r²SCAN + spin-orbit coupling gives Sc2O2Se [P6_3/mmc] a undoped Seebeck coefficient (900 K) of 50 μV/K.